crystal, space group, theory, electronic density of states N(EF) with SO coupling [per eV per atom]
monoclinic Ba2AgAuZn, P21/m, r²SCAN, 0.57
keithconnite (Pd20Te7), -, r²SCAN, 0.47